DFT results

| formula | symmetry | functional | result |
|---|---|---|---|
| CdMg$_2$O$_4$Zn | No. 12 | PBEsol | unit cell volume 503.9 Å³; number of atoms in the cell 48; volume per atom 10.50 Å³ |
| In3Ga2AlP6 | P3m1 | PET-MAD-S 1.6 (machine-learned potential) | volume of the unit cell (12 atoms) 275.9 Å³ |
| ErSi2 | P6/mmm | RPBE | conventional cell volume (3 atoms) 57.69 Å³ |
| CaCl$_5$Ti | No. 15 | PET-OMat-S (machine-learned potential) | cell volume 766.8 Å³; number of atoms in the cell 28; volume per atom 27.39 Å³ |
| O$_4$SiV | No. 141 | r2SCAN | cell volume V 229.0 Å³; number of atoms in the cell 24 |
| AlCoFe | No. 107 | MACE-MPA-0 (machine-learned potential) | cell volume 72.01 Å³; number of atoms in the cell 6; volume per atom 12.00 Å³ |
| BMo | No. 141 | r2SCAN | cell volume 164.6 Å³; number of atoms in the cell 16 |
| AuGe$_2$Sc$_2$Zn | No. 25 | vdW-DF | unit cell volume 114.6 Å³; number of formula units Z 1; volume per atom 19.11 Å³ |
| CaGa$_2$Zn | No. 166 | r²SCAN+D3(BJ)+SOC | volume of the unit cell (hexagonal axes) 245.0 Å³; number of atoms in the cell 12 |
| Au$_3$Y$_4$Zn | No. 25 | r2SCAN | unit cell volume 189.7 Å³; number of formula units Z 1 |
| Co$_4$PdPt$_2$ | No. 160 | PBEsol | volume of the conventional unit cell (hexagonal axes) 265.9 Å³; number of formula units Z 3 |
| Co$_3$NiSi$_8$ | No. 65 | GFN1-xTB (tight binding) | cell volume V (Z = 2) 333.4 Å³ |
| Sr2InNbO6 | C2/m | r2SCAN | volume of the conventional unit cell 269.0 Å³; number of atoms in the cell 20 |
| Ca2AlIn3O8 | Pm | LDA | unit cell volume 178.2 Å³; number of atoms in the cell 14; volume per atom 12.73 Å³ |
| Al$_3$Ni | No. 139 | EAM (force field) | conventional cell volume 123.2 Å³; number of atoms in the cell 8 |
| Cd$_2$S$_4$SeZn$_3$ | No. 44 | r2SCAN | volume of the conventional unit cell (20 atoms) 447.3 Å³; volume per atom 22.37 Å³ |
| CuMg$_2$O$_3$ | No. 71 | PBE | volume of the conventional unit cell 115.6 Å³; number of atoms in the cell 12 |
| LaLiRhSb | No. 216 | MS2 | unit cell volume (Z = 4) 313.4 Å³; volume per atom 19.59 Å³ |
| CaPbS$_2$ | No. 123 | MACE-MPA-0 (machine-learned potential) | unit cell volume 102.0 Å³; number of formula units Z 1; volume per atom 25.50 Å³ |
| AuCu$_2$In$_2$ | No. 107 | HSE06 | volume of the unit cell (10 atoms) 180.2 Å³ |
| NiSe6I2 | P-1 | r²SCAN+rVV10 | volume of the conventional unit cell 249.6 Å³; number of atoms in the cell 9; volume per atom 27.73 Å³ |
| BMn$_2$S$_4$ | No. 227 | PBE | unit-cell volume (Z = 8) 784.0 Å³; volume per atom 14.00 Å³ |
| Cu$_2$FPSe$_4$ | No. 5 | r²SCAN+rVV10 | unit cell volume (32 atoms) 743.7 Å³ |
| AlCa$_2$NbS$_6$ | No. 146 | PET-OMat-S (machine-learned potential) | unit cell volume (hexagonal axes) 714.4 Å³; number of atoms in the cell 30; volume per atom 23.81 Å³ |